Calculated properties

HSEsol predicts that NaO3PbRb in Cmcm, No. 63 has a volume of the conventional unit cell of 412.6 Å³, a number of atoms in the cell of 24 and a volume per atom of 17.19 Å³.
PET-MAD-S 1.6 (machine-learned potential) predicts that AlGa4P4Sb in Imm2, No. 44 has a volume of the conventional unit cell of 436.2 Å³ and a number of formula units Z of 2.
r2SCAN gives AlCoGe in Pnma, No. 62 a volume of the conventional unit cell (Z = 4) of 169.3 Å³.
r2SCAN gives AlCdInS4 in I-4, No. 82 a volume of the conventional unit cell of 342.9 Å³, a number of formula units Z of 2 and a volume per atom of 24.49 Å³.
PET-OMAD-S (machine-learned potential) predicts that TaNb in Pm-3m has a volume of the conventional unit cell of 35.21 Å³ and a number of formula units Z of 1.
PBEsol+D4 gives Al2NP in P-4m2 a volume of the conventional unit cell (8 atoms) of 115.5 Å³.
r2SCAN predicts that BaCs3F9Pb2 in P-3m1, No. 164 has a volume of the conventional unit cell (15 atoms) of 356.7 Å³.
PET-OMat-S (machine-learned potential) gives AlMoRu2 in Fm-3m, No. 225 a volume of the conventional unit cell of 228.0 Å³ and a number of formula units Z of 4.
r2SCAN+rVV10 predicts that Cd7CuGdSe8Te8Zn7 in Cm, No. 8 has a volume of the conventional unit cell of 1798 Å³ and a number of atoms in the cell of 64.
HSE06 gives Hg3Mg2SeTe4 in I-4m2, No. 119 a volume of the conventional unit cell (20 atoms) of 660.8 Å³.
PBEsol gives Ba2Ni in R-3m, No. 166 a volume of the conventional unit cell (hexagonal axes) of 354.3 Å³ and a number of formula units Z of 3.
r2SCAN gives MgO3Sn in P-31c, No. 163 a volume of the conventional unit cell of 232.0 Å³ and a number of formula units Z of 4.
PBE gives CoCuNi4 in Cm, No. 8 a volume of the conventional unit cell (Z = 2) of 132.9 Å³.
MACE-MPA-0 (machine-learned potential) gives AlCdInO4 in R3m, No. 160 a volume of the conventional unit cell (hexagonal axes, Z = 3) of 266.4 Å³.
r2SCAN predicts that GaSc2Zn16 in R3m, No. 160 has a volume of the conventional unit cell (hexagonal axes) of 855.0 Å³, a number of atoms in the cell of 57 and a volume per atom of 15.00 Å³.
PBEsol predicts that Y3CuAg2Al3 in P-62m has a volume of the conventional unit cell (9 atoms) of 179.7 Å³.
r2SCAN+D4 gives MoO2Cl2 in Cmc21 a volume of the conventional unit cell (Z = 4) of 417.0 Å³.
r2SCAN predicts that N4Zr3 in C2/m, No. 12 (remark: doubtful: two programs disagree under PBEsol) has a volume of the conventional unit cell of 190.5 Å³, a number of atoms in the cell of 14 and a volume per atom of 13.61 Å³.
LDA predicts that TiHfZrTaSe8 in P2/m has a volume of the conventional unit cell of 263.2 Å³ and a number of formula units Z of 1.
PET-OMAD-S (machine-learned potential) gives AlTaW2 in P42/mmc, No. 131 a volume of the conventional unit cell of 126.1 Å³ and a number of formula units Z of 2.
r2SCAN+rVV10 predicts that CaLa2Te4 in P2/m has a volume of the conventional unit cell of 264.6 Å³ and a number of formula units Z of 1.
vdW-DF3-opt1 gives Ti in P6/mmm, No. 191 a volume of the conventional unit cell (3 atoms) of 49.35 Å³.
r2SCAN gives Ru2IrZn6Pd3 in Cmmm a volume of the conventional unit cell (Z = 2) of 327.4 Å³.
PBE predicts that V2MnBC2 in Cmcm has a volume of the conventional unit cell (24 atoms) of 209.3 Å³.